rVV10 predicts that Cl4InOOs [#12] has a lowest zone-center optical phonon frequency (negative if imaginary) of 42.22 1/cm. SevenNet-l3i5 (machine-learned potential) gives Ga2BAlN3P [Pm] a lowest zone-center optical phonon frequency (negative if imaginary) of 126.2 1/cm.